Simulation summary

compound; space group; case; theory; result
B1 CaSe; -; (210) surface, top layer CaSe, then CaSe, from the bulk band edges; r²SCAN+rVV10; surface ionization energy 5.01 eV
NiSnO3; R3c; at 300 kelvin; r²SCAN+U; "κ_L,a 19 W/(m K); κ_lat (b axis) 19 W/(m K); lattice part of the thermal conductivity along c 22 W/(m K)"
MgSbS2I; C2/m; -; r²SCAN+rVV10 shifted to the HSE06 gap; "calculated absorption onset relative to the band gap 0.03 eV; threshold energy for direct absorption of 10 per micrometer 3.12 eV; α_dir(589 nm) 2.6 per μm; limiting efficiency of a 0.5-micrometre-thick solar cell based on the direct absorption spectrum 20.7 %"
CrP2O7; P21; neutral Cr vacancy defect, Cr-rich conditions; r²SCAN+U; change in total magnetization -2 μB
SrPtAuBi2; P21/m; -; r²SCAN+rVV10; "average QTAIM charge of Sr 1.46 e; average QTAIM charge of Pt -0.94 e; average QTAIM charge of Au -0.92 e; average QTAIM charge of Bi 0.20 e"
In2O3; P63/mmc; -; DFT (PBEsol); softest optical mode frequency at q = 0 (negative if unstable) 66.50 cm-1
AgZrZnSn; Pmmm; -; DFT (LDA); "DOS within ~0.2 eV of E_F 0.349 states/eV per atom; average Fermi velocity 6.341 10⁵ m/s"
BaSrCl4; P4/mmm; SL with (m, n) = (1, 1); DFT (PBEsol); birefringence n_∥ − n_⊥ relative to the optic axis 0.005
Ag9Ge2O8I; C2/m; -; DFT (r2SCAN); bulk modulus B_0 74 GPa
TiAlRu; Pmma; SL with (m, n) = (2, 2); DFT (PBEsol); "DOS within ~0.4 eV of E_F 0.660 states/eV per atom; G_VRH 65.13 GPa; E_Hill 170.8 GPa; Poisson's ratio ν_H in the Hill approximation 0.311; aggregate compressional wave velocity V_P 6.011 km s⁻¹; S-wave velocity of the polycrystalline material 3.146 km s⁻¹"
InSiSe3; P-31m; positive charge carriers (holes); HSE06 + spin-orbit coupling; "Seebeck coefficient at room temperature and a carrier concentration of 1e+18 cm⁻³ 619 μV K⁻¹; Seebeck coefficient at room temperature and a carrier concentration of 1e+19 cm⁻³ 421 μV K⁻¹; Seebeck coefficient at room temperature and a carrier concentration of 1e+20 cm⁻³ 226 μV K⁻¹; Seebeck coefficient at room temperature and a carrier concentration of 1e+21 cm⁻³ 71 μV K⁻¹"
Sc5CCl8; C2/m; -; DFT (r2SCAN); E_f -2.12 eV atom⁻¹
PtPd2Ni4; R3m; no spin; DFT (PBEsol); calculated E_g 0.00 eV
Y2Ga3Al3; R-3m; -; DFT (r2SCAN); "elastic constant C11 112 GPa; elastic constant C12 47.0 GPa; elastic constant C13 47.0 GPa; elastic constant C33 151 GPa; elastic constant C44 60.9 GPa; elastic constant C14 4.8 GPa"
LuNiF6; C2/m; -; hybrid DFT (HSE06); magnitude of the largest Ni magnetic moment within atomic spheres 0.84 μB
TaW3; Immm; P interstitial; DFT (r2SCAN); "E_bind (single P interstitial) -3.83 eV; V(host + one P atom) − V(host) 21.0 Å3; change in total cell magnetisation on addition of one phosphorus atom 0.00 μB"